First-principles data

According to PET-MAD-S 1.6 (machine-learned potential), LaCN2Cl in P2_1/m, no. 11 has a unit-cell volume of 160.8 Å³ and a number of atoms in the cell of 10.
According to DFT (PBEsol), marcasite-type FeSe2 in Pnnm has a unit-cell volume of 95.49 Å³ and a number of atoms in the cell of 6.